First-principles data

AlPdSr in Cmcm
functional: r²SCAN
ρ_calc: 5.39 g/cm^3
formation energy ΔE_cp relative to the most competing phases: 50 meV/atom
E_coh per atom: 3.79 eV atom⁻¹
electronic density of states at the Fermi level N(E_F): 0.48 per eV per atom